First-principles data

Formula & Symmetry & Functional & Result \\
\hline
VTiB$_{2}$ & Amm2, no. 38 & r2SCAN & cell volume 77.84 Å³; number of atoms in the cell 8 \\
TaTi$_{2}$HfS$_{2}$Te$_{5}$Se & Pm, no. 6 & rVV10 & cell volume (Z = 1) 318.5 Å³ \\
KBr$_{2}$ & I4/mmm, no. 139 & r2SCAN+rVV10 & cell volume (12 atoms) 420.0 Å³ \\
Ga2AlSb3 & I-4m2 & PBEsol & cell volume 346.1 Å³; number of formula units Z 2; volume per atom 28.84 Å³ \\
HfVC & Pmn21 & r2SCAN & cell volume (Z = 2) 80.67 Å³ \\
NiAsO$_{3}$ & R3m, no. 160 & PET-OMat-S (machine-learned potential) & cell volume (hexagonal axes) 204.7 Å³; number of formula units Z 3; volume per atom 13.64 Å³ \\
Co$_{2}$Fe$_{3}$Er & P6/mmm, no. 191 & r2SCAN & cell volume (Z = 1) 85.62 Å³; volume per atom 14.27 Å³ \\
Ni$_{3}$Pt$_{2}$Co$_{3}$ & P4mm, no. 99 & rev-vdW-DF2 & cell volume (Z = 1) 95.69 Å³ \\